According to rev-vdW-DF2, V3SSe5 [Cm] has a volume of the conventional unit cell of 349.2 Å³ and a number of atoms in the cell of 18.